Calculated properties

compound; space group; method; zero-frequency electronic refractive index; electronic part of the relative permittivity (εel); refractive index at 589 nm; static electronic birefringence; birefringence Δn at 589 nm; direct absorption edge (α = 1 μm⁻¹) [eV]
RbAc2NpO6(O2); P2/m; r²SCAN shifted to the HSE06 gap; 2.05; 4.20; 2.15; 0.062; 0.035; 3.01